compound & space group & functional & remark & result \\
\hline
corundum-type V$_{2}$O$_{3}$ & - & MS2 & in its own antiferromagnetic order & total magnetic moment per formula unit 0.00 μB \\
MgHgZn2S4 & I-4 & HSE06 & - & net moment 0.00 μB/formula unit \\
cubic Tl$_{3}$TaS$_{4}$ & I$\bar{4}$3m & r²SCAN & - & net moment per formula unit 0.00 μB \\
hexagonal CsPbBr$_{3}$ & P6$_{3}$/mmc & r2SCAN+rVV10 & - & total spin moment 0.00 μB/formula unit \\
triclinic LiSr$_{2}$(SO$_{4}$)$_{2}$(OH) & P1 & GGA-PBEsol & - & magnetic moment 0.00 μB per formula unit \\
orthorhombic Sr$_{2}$FeO$_{3}$ & Immm & r²SCAN & other calculations of this phase find no net moment & net moment 4.00 μB/formula unit \\
monoclinic SrNiSi$_{2}$O$_{6}$ & C2/c & r2SCAN+U & - & net magnetic moment 0.00 μB per formula unit \\
Li2CaLuMgGaN4 & P21/m & r²SCAN & - & magnetic moment 0.00 μB/formula unit \\
triclinic V$_{4}$O$_{7}$ & P$\bar{1}$ & MS2 & - & magnetic moment 6.00 μB/formula unit \\
MoMn3AlAs4 & Pm & r2SCAN+rVV10 & the magnetic order is undecided & net magnetic moment 3.43 μB/formula unit \\
orthorhombic Nd$_{2}$CoN$_{3}$ & Immm & r²SCAN & 4f moments left out & total spin moment per formula unit 2.09 μB \\
Cs2AgCuBr6 & I4/mmm & HSEsol & - & magnetic moment per formula unit 0.00 μB \\
YFeTl5 & I4/mmm & HSE06 & - & magnetic moment 0.00 μB/formula unit \\
monoclinic Mn$_{2}$PdNi$_{3}$ & P2/m & LDA & another spin order may be lower & total spin moment 9.00 μB per formula unit \\
anti-Th3P4-type La$_{4}$Sb$_{3}$ & - & GGA-PBEsol & - & magnetic moment 0.00 μB per formula unit \\
rhombohedral Ta$_{3}$NbCo$_{8}$ & R3m & GGA-PBE & another spin order may be lower & net moment 2.31 μB/formula unit \\
hexagonal ZrFe$_{3}$Si$_{2}$ & P6/mmm & r²SCAN & - & magnetic moment 0.00 μB/formula unit \\
MgHg2S3 & Imm2 & r2SCAN+rVV10 & - & magnetic moment 0.00 μB/formula unit \\
tetragonal Co$_{3}$GaAl$_{2}$ & P4/mmm & r²SCAN & - & net moment 0.00 μB/formula unit \\
monoclinic Ca$_{2}$AgSbO$_{6}$ & P2$_{1}$/c & r2SCAN+rVV10 & - & magnetic moment per formula unit 0.00 μB \\
Ba2B6O11 & Pnn2 & r²SCAN & - & magnetic moment per formula unit 0.00 μB \\
tetragonal KLiBe$_{2}$F$_{6}$ & P4$_{2}$/nnm & r2SCAN+rVV10 & - & net moment m per formula unit 0.00 μ_B \\
monoclinic LiSrGaP$_{2}$ & P2$_{1}$/c & GGA-PBE & - & total magnetic moment per formula unit 0.00 μB \\
rhombohedral NbMn$_{6}$O$_{12}$ & R$\bar{3}$ & r²SCAN & another spin order may be lower & net moment per formula unit 23.0 μB \\
triclinic Li$_{3}$B$_{2}$Cl$_{9}$ & P$\bar{1}$ & r²SCAN & - & total magnetic moment 0.00 μB per formula unit \\
VMn2Co & Fm-3m & r²SCAN & - & total spin moment 4.86 μB/formula unit \\
tetragonal Hf$_{3}$MnPd$_{12}$ & P4/mmm & rMS-RPBEl & another spin order may be lower & magnetic moment per formula unit 4.52 μB \\
monoclinic Si$_{4}$Te$_{3}$Se & P2/c & r2SCAN+rVV10 & - & net moment 0.00 μB/formula unit \\
orthorhombic ErAgSe$_{2}$ & P2$_{1}$2$_{1}$2$_{1}$ & r²SCAN & 4f moments left out & magnetic moment 0.00 μB per formula unit \\
BiAl2Te2 & P-3m1 & r2SCAN+D4 & - & total spin moment 0.00 μB/formula unit \\
orthorhombic RbGe$_{3}$As$_{3}$ & Pnma & r2SCAN+rVV10 & - & net magnetic moment 0.00 μB per formula unit \\
Cs2AgIrCl6 & Fm-3m & r2SCAN+rVV10 & - & net magnetic moment 0.00 μB per formula unit \\